Sn₄Te₄SeS (space group P2/m)
functional: LDA
remark: doubtful: it includes the strain energy of another functional's geometry
formation energy: -0.26 eV atom⁻¹

Hf₂Pd₃Pt (space group P4mm)
functional: r2SCAN
real part of the relative permittivity at 633 nm: 5.3
imaginary part of the dielectric function at 633 nm: 10

BaRh₂ (space group Fd-3m), (100) surface
functional: r2SCAN
work function φ: 2.73 eV

Mg₂Tc (space group P4/nmm)
functional: r2SCAN
density: 4.39 g cm⁻³
energy relative to competing phases: 24 meV/atom
cohesive energy (E_coh): 3.22 eV atom⁻¹
N(EF): 0.32 per eV per atom

AgGaSe2 (space group P42/m)
functional: HSE06
formation energy: -0.53 eV atom⁻¹
experiment: AgGaSe2 (I-42d): formation enthalpy = -239.4 kJ/mol (298 K, EMF)

KTlReF₆ (space group P-31c)
functional: r2SCAN
absolute local spin moment on Re including SOC: 1.45 Bohr magnetons
total spin magnetic moment with spin-orbit coupling: 2.94 μB per formula unit

RuAl(110) deposited on Sc-terminated ScB₂(0001)
functional: r²SCAN+rVV10
separation work: 4.07 J/m^2
interfacial work of adhesion (bounded above by 2γ of the metal): 4.07 J/m^2
contact angle (CA): 60 degrees
interface spacing: 2.33 Å

antifluorite lithium oxide, nitrogen dopant on an oxygen site, at the chemical potential limit most favorable to the defect
functional: r²SCAN with HSE06 band edges
E_f(q = +3, EF = E_VBM): 0.88 eV
E_f(q = +2, EF = E_VBM): 0.20 eV
E_f(q = +1, EF = E_VBM): 0.12 eV
E_f(q = 0, EF = E_VBM): 1.33 eV
E_f(q = -1, EF = E_VBM): 4.43 eV